Simulation summary

Calculations on CoNi$_{5}$ [#38] with DFT (r2SCAN) (remark: metallic, and in good metals electrons carry most of the heat) yield a bulk/shear modulus ratio of 2.54, a longitudinal speed of sound of 6.07 km/s, a transverse acoustic velocity of 3.08 km/s, an average sound velocity of 3.45 km/s, a θ$_{D}$ of 469 K and a glass limit of κ$_{lat}$ of 1.4 W m⁻¹ K⁻¹.
With DFT (r2SCAN), we obtain for YPd$_{9}$Ga$_{2}$ [#123] (remark: metallic, and in good metals electrons carry most of the heat) a bulk/shear modulus ratio of 3.44, a longitudinal speed of sound of 4.58 km/s, a transverse acoustic velocity of 2.09 km/s, an average sound velocity of 2.36 km/s, a θ$_{D}$ of 282 K and a glass limit of κ$_{lat}$ of 0.78 W m⁻¹ K⁻¹.
With DFT (r2SCAN), we obtain for CaLa$_{5}$Sn$_{3}$ [#193] (remark: metallic, and in good metals electrons carry most of the heat) a bulk/shear modulus ratio of 1.83, a longitudinal speed of sound of 3.56 km/s, a transverse acoustic velocity of 2.00 km/s, an average sound velocity of 2.23 km/s, a θ$_{D}$ of 208 K and a glass limit of κ$_{lat}$ of 0.42 W m⁻¹ K⁻¹.
Calculations on Ti$_{3}$Zn$_{2}$In$_{2}$ [#65] with DFT (r2SCAN) (remark: metallic, and in good metals electrons carry most of the heat) yield a bulk/shear modulus ratio of 1.53, a longitudinal speed of sound of 5.29 km/s, a transverse acoustic velocity of 3.13 km/s, an average sound velocity of 3.46 km/s, a θ$_{D}$ of 398 K and a glass limit of κ$_{lat}$ of 0.96 W m⁻¹ K⁻¹.
Calculations on Mn3Si [I4/mmm] with DFT (r2SCAN) (remark: metallic, and in good metals electrons carry most of the heat) yield a bulk/shear modulus ratio of 1.49, a longitudinal speed of sound of 6.54 km/s, a transverse acoustic velocity of 3.89 km/s, an average sound velocity of 4.31 km/s, a θ$_{D}$ of 560 K and a glass limit of κ$_{lat}$ of 1.5 W m⁻¹ K⁻¹.
With DFT (r2SCAN), we obtain for RuP3 [P-1] a bulk/shear modulus ratio of 1.32, a longitudinal speed of sound of 8.05 km/s, a transverse acoustic velocity of 4.94 km/s, an average sound velocity of 5.45 km/s, a θ$_{D}$ of 654 K and a glass limit of κ$_{lat}$ of 1.6 W m⁻¹ K⁻¹.
With DFT (r2SCAN), we obtain for Zr$_{3}$Co$_{2}$Al$_{5}$ [#127] (remark: metallic, and in good metals electrons carry most of the heat) a bulk/shear modulus ratio of 1.51, a longitudinal speed of sound of 6.89 km/s, a transverse acoustic velocity of 4.09 km/s, an average sound velocity of 4.53 km/s, a θ$_{D}$ of 533 K and a glass limit of κ$_{lat}$ of 1.3 W m⁻¹ K⁻¹.
Calculations on HfCoNiSi$_{2}$ [#119] with DFT (r2SCAN) (remark: metallic, and in good metals electrons carry most of the heat) yield a bulk/shear modulus ratio of 1.84, a longitudinal speed of sound of 6.07 km/s, a transverse acoustic velocity of 3.41 km/s, an average sound velocity of 3.79 km/s, a θ$_{D}$ of 476 K and a glass limit of κ$_{lat}$ of 1.3 W m⁻¹ K⁻¹.
Calculations on RuIrF6 [P312] with DFT (r2SCAN) yield a bulk/shear modulus ratio of 2.88, a longitudinal speed of sound of 4.82 km/s, a transverse acoustic velocity of 2.35 km/s, an average sound velocity of 2.64 km/s, a θ$_{D}$ of 345 K and a glass limit of κ$_{lat}$ of 1.0 W m⁻¹ K⁻¹.
With DFT (r2SCAN), we obtain for Mo$_{2}$Ni$_{6}$Rh [#12] (remark: metallic, and in good metals electrons carry most of the heat) a bulk/shear modulus ratio of 2.47, a longitudinal speed of sound of 6.23 km/s, a transverse acoustic velocity of 3.19 km/s, an average sound velocity of 3.58 km/s, a θ$_{D}$ of 467 K and a glass limit of κ$_{lat}$ of 1.4 W m⁻¹ K⁻¹.
Calculations on ScNb2Ni9 [P4/mmm] with DFT (r2SCAN) (remark: metallic, and in good metals electrons carry most of the heat) yield a bulk/shear modulus ratio of 3.19, a longitudinal speed of sound of 5.75 km/s, a transverse acoustic velocity of 2.71 km/s, an average sound velocity of 3.04 km/s, a θ$_{D}$ of 394 K and a glass limit of κ$_{lat}$ of 1.2 W m⁻¹ K⁻¹.
With DFT (r2SCAN), we obtain for CaAgGa$_{4}$ [#63] (remark: metallic, and in good metals electrons carry most of the heat) a bulk/shear modulus ratio of 2.19, a longitudinal speed of sound of 4.07 km/s, a transverse acoustic velocity of 2.17 km/s, an average sound velocity of 2.42 km/s, a θ$_{D}$ of 269 K and a glass limit of κ$_{lat}$ of 0.65 W m⁻¹ K⁻¹.
With DFT (r2SCAN), we obtain for half-Heusler DyNiSb a bulk/shear modulus ratio of 1.59, a longitudinal speed of sound of 4.52 km/s, a transverse acoustic velocity of 2.64 km/s, an average sound velocity of 2.93 km/s, a θ$_{D}$ of 317 K and a glass limit of κ$_{lat}$ of 0.72 W m⁻¹ K⁻¹.
With DFT (r2SCAN), we obtain for ZrTaIr2 [Amm2] (remark: metallic, and in good metals electrons carry most of the heat) a bulk/shear modulus ratio of 3.14, a longitudinal speed of sound of 4.61 km/s, a transverse acoustic velocity of 2.18 km/s, an average sound velocity of 2.46 km/s, a θ$_{D}$ of 283 K and a glass limit of κ$_{lat}$ of 0.75 W m⁻¹ K⁻¹.
Calculations on La$_{3}$NiIn$_{11}$ [#123] with DFT (r2SCAN) (remark: metallic, and in good metals electrons carry most of the heat) yield a bulk/shear modulus ratio of 1.94, a longitudinal speed of sound of 3.64 km/s, a transverse acoustic velocity of 2.01 km/s, an average sound velocity of 2.24 km/s, a θ$_{D}$ of 227 K and a glass limit of κ$_{lat}$ of 0.49 W m⁻¹ K⁻¹.
With DFT (r2SCAN), we obtain for SrTiSi$_{3}$O$_{9}$ [#188] a bulk/shear modulus ratio of 2.00, a longitudinal speed of sound of 7.79 km/s, a transverse acoustic velocity of 4.26 km/s, an average sound velocity of 4.75 km/s, a θ$_{D}$ of 604 K and a glass limit of κ$_{lat}$ of 1.7 W m⁻¹ K⁻¹.
With DFT (r2SCAN), we obtain for Ti$_{4}$In$_{2}$CN [#164] (remark: metallic, and in good metals electrons carry most of the heat) a bulk/shear modulus ratio of 1.41, a longitudinal speed of sound of 6.66 km/s, a transverse acoustic velocity of 4.02 km/s, an average sound velocity of 4.45 km/s, a θ$_{D}$ of 541 K and a glass limit of κ$_{lat}$ of 1.4 W m⁻¹ K⁻¹.
With DFT (r2SCAN), we obtain for La$_{4}$Ni$_{3}$C$_{5}$ [#12] (remark: metallic, and in good metals electrons carry most of the heat) a bulk/shear modulus ratio of 2.59, a longitudinal speed of sound of 4.65 km/s, a transverse acoustic velocity of 2.35 km/s, an average sound velocity of 2.63 km/s, a θ$_{D}$ of 306 K and a glass limit of κ$_{lat}$ of 0.79 W m⁻¹ K⁻¹.
With DFT (r2SCAN), we obtain for Zr$_{4}$MnRh$_{3}$ [#123] (remark: metallic, and in good metals electrons carry most of the heat) a bulk/shear modulus ratio of 3.37, a longitudinal speed of sound of 4.81 km/s, a transverse acoustic velocity of 2.22 km/s, an average sound velocity of 2.50 km/s, a θ$_{D}$ of 285 K and a glass limit of κ$_{lat}$ of 0.75 W m⁻¹ K⁻¹.
With r2SCAN+rVV10, we obtain for CBrF$_{3}$ [#14] a bulk/shear modulus ratio of 1.89, a longitudinal speed of sound of 2.25 km/s, a transverse acoustic velocity of 1.25 km/s, an average sound velocity of 1.39 km/s, a θ$_{D}$ of 162 K and a glass limit of κ$_{lat}$ of 0.40 W m⁻¹ K⁻¹.
Calculations on Ti$_{2}$TaMo$_{3}$ [#65] with DFT (r2SCAN) (remark: metallic, and in good metals electrons carry most of the heat) yield a bulk/shear modulus ratio of 6.54, a longitudinal speed of sound of 4.93 km/s, a transverse acoustic velocity of 1.76 km/s, an average sound velocity of 2.00 km/s, a θ$_{D}$ of 236 K and a glass limit of κ$_{lat}$ of 0.74 W m⁻¹ K⁻¹.
Calculations on brannerite-type CoV$_{2}$O$_{6}$ with r2SCAN+U yield a bulk/shear modulus ratio of 1.53, a longitudinal speed of sound of 5.13 km/s, a transverse acoustic velocity of 3.03 km/s, an average sound velocity of 3.35 km/s, a θ$_{D}$ of 447 K and a glass limit of κ$_{lat}$ of 1.2 W m⁻¹ K⁻¹.
Calculations on La2Pd7Al12 [P-6] with DFT (r2SCAN) (remark: metallic, and in good metals electrons carry most of the heat) yield a bulk/shear modulus ratio of 2.40, a longitudinal speed of sound of 5.46 km/s, a transverse acoustic velocity of 2.83 km/s, an average sound velocity of 3.16 km/s, a θ$_{D}$ of 365 K and a glass limit of κ$_{lat}$ of 0.93 W m⁻¹ K⁻¹.
Calculations on SrZnOSe [#62] with DFT (r2SCAN) yield a bulk/shear modulus ratio of 2.12, a longitudinal speed of sound of 4.54 km/s, a transverse acoustic velocity of 2.44 km/s, an average sound velocity of 2.72 km/s, a θ$_{D}$ of 294 K and a glass limit of κ$_{lat}$ of 0.69 W m⁻¹ K⁻¹.